PET-OMat-S (machine-learned potential) run on Al7P2NSb4 (R3m) finished: cell volume V (hexagonal axes) = 1022 Å³, number of formula units Z = 3, volume per atom = 24.33 Å³